{"formula": "4H-SiC", "case": "Al_i migration, singly positive", "xc": "hybrid DFT (HSE06)", "remark": "this method missed its lab check", "migration energy within the (0 0 1) plane [eV]": 1.26}